compound; symmetry; system; theory; remark; result
B2 RuV; Pm-3m; input structure in space group P4/mmm; PET-OMat-S (machine-learned potential); -; E_f -0.2 eV/atom
C6H15AgF6N3P; P-1; -; r²SCAN+rVV10; -; "stiffness coefficient c24 -1.9 GPa; stiffness coefficient c25 1.2 GPa; stiffness coefficient c26 0.4 GPa; stiffness coefficient c34 -3.0 GPa; stiffness coefficient c35 -0.3 GPa; stiffness coefficient c36 1.3 GPa"
Ag2HgSnSeS3; Cm; -; HSE06+SOC; -; "intrinsic conductivity normalised by the scattering time τ along the axis of highest σ at 600 K 0.0016 ×10¹⁸ per Ω m s; intrinsic conductivity normalised by the scattering time τ along the axis of highest σ at 900 K 0.045 ×10¹⁸ per Ω m s; undoped electrical conductivity normalised by relaxation time τ (second principal axis, 600 K) 0.0014 ×10¹⁸ per Ω m s; undoped electrical conductivity normalised by relaxation time τ (second principal axis, 900 K) 0.039 ×10¹⁸ per Ω m s; undoped σ/τ along the least conducting axis at 600 K 0.0013 ×10¹⁸ per Ω m s; undoped σ/τ along the least conducting axis at 900 K 0.038 ×10¹⁸ per Ω m s"
Zr2MnAl3; R-3m; -; r2SCAN; -; "electric field gradient (EFG) Vzz at zirconium nuclei 0.86 ×10²¹ V/m²; quadrupole asymmetry parameter for zirconium 0.11; magnitude of the Zr quadrupole coupling constant 3.66 MHz; highest Zr NQR frequency 1.10 MHz; electric field gradient (EFG) Vzz at manganese nuclei 0.77 ×10²¹ V/m²; quadrupole asymmetry parameter for manganese 0.50"
calcium peroxide; C2/c; -; r²SCAN+D3(BJ)-ATM; -; static dielectric constant ε0 9
MnIr3; I4/mmm; -; r2SCAN; -; Mn-projected spin moment magnitude from a calculation with spin-orbit coupling 3.45 μ_B
Mg3Se2S; Cmc2_1; -; r2SCAN; -; E_f -1.5 eV/atom
erbium nickelate; P2_1/c; -; r²SCAN+U; 4f levels left out; "E above hull 0.0 meV per atom; ρ_calc 8.77 g/cm³; net magnetic moment excluding 4f moments 1 μB per formula unit"
Bi4Au4Ba; P4_2/nmc; -; r²SCAN+rVV10; -; "mean atoms-in-molecules (AIM) basin volume for Ba 31.6 Å3; mean atoms-in-molecules (AIM) basin volume for Au 26.7 Å3; mean atoms-in-molecules (AIM) basin volume for Bi 28.0 Å3"
BaLa2Se4; Cmcm; at 300 K; r²SCAN+rVV10; -; "κph ∥ a 1.6 W/m-K; lattice contribution to the b-axis thermal conductivity 1.3 W/m-K; LTC along the c-axis 0.97 W/m-K"
InOBr/PtSe2 heterobilayer; -; -; r²SCAN+rVV10 with HSE06 band edges; -; electron barrier from PtSe2 into InOBr -0.157 eV
CaZn7O8; P3m1; -; r2SCAN; -; cV(298 K) 0.513 J/(g K)